Crystal, Space group, Case, Functional, Result
La3ZnAlS7, No. 173, "La on the Zn site, in the growth limit that most favours this defect", r2SCAN with HSE06 band edges, defect formation energy at mid-gap 1.64 eV
Ca2Ag3Ga4Al, No. 115, "neutral Ca vacancy, vs. pure elements, 30 atoms/cell", PET-MAD-S 1.6 (machine-learned potential), defect formation energy 3.17 eV
SrIrO4, No. 36, -, HSE06 hybrid DFT, computed bandgap 1.38 eV
olivine-type Ca2GeO4, -, "neutral Ge vacancy, under germanium-rich conditions", r2SCAN meta-GGA, defect formation energy 9.86 eV